PET-OMAD-S (machine-learned potential) run on w-boron nitride (BN), at a pressure of 8 GPa finished: lowest ω_opt(Γ) (< 0 if imaginary) = 446.2 cm⁻¹, α_V/3 (300 K) = 1.433 ppm/K, α_⊥c(300 K) = 1.187 ppm/K, CTE ∥ c at 300 K = 1.926 ppm/K, Gruneisen gamma at 300 K = 0.729, Cp (300 K) = 16.516 J/(mol K); vs expt.: BN (w-BN (wurtzite), P63mc) at ambient pressure: heat capacity = 16.51 J/(mol K) (300 K); BN (wurtzite, P63mc) at ambient pressure: linear thermal expansion coefficient = 2.7 10⁻⁶/K (296 K), linear thermal expansion coefficient = 2.3 10⁻⁶/K (in the basal plane, 300 K), linear thermal expansion coefficient = 2.7 10⁻⁶/K (along c, 300 K)
PBEsol run on FeSi-type ruthenium monosilicide (RuSi) finished: lowest ω_opt(Γ) (< 0 if imaginary) = 162.3 cm⁻¹, α_V/3 (300 K) = 5.643 ppm/K, Gruneisen gamma at 300 K = 1.417, Cp (300 K) = 43.20 J/(mol K), third-law entropy at 298.15 K = 44.88 J/(mol K)